Simulation summary

Sr3AlSb3 (Cmce) | r2SCAN + spin-orbit coupling (remark: The undoped crystal's own electrons and holes change the coefficient by 10 μV/K or more up to 10¹⁹ per cm³ at 900 K, and the second set's often at heavier doping and lower temperature too. Those values hang on the gap, and on giving electrons and holes the same relaxation time. r2SCAN usually makes a gap too narrow. HSE06 gives these bands a gap of 0.83 eV) | undoped Seebeck coefficient (600 K): -46 μV/K | undoped Seebeck coefficient (900 K): -42 μV/K
In2Si2O7 (P21/m), +1.5% uniaxial strain along [100], other dimensions held | DFT (r2SCAN) (remark: doubtful) | hole mass (harmonic mean over directions): 3.612 m_e
Fe3Ga2Te6 (P-3m1), double counting: fixed, bands: pbesol, kelvin: 600 | PBEsol+DMFT at 600 K with a fixed double counting, paramagnetic | paramagnet's gap by DMFT: 0.0 eV | paramagnet's largest lasting local moment along one axis by DMFT: 2.98 μB | largest instantaneous local moment along one axis by DMFT: 3.08 μB
Pm-3m Pd3Sn(110) on C2/m Ga2O3(100) | r2SCAN+rVV10 (remark: this method failed a lab check: work of separation) | work of separation: 1.11 J/m²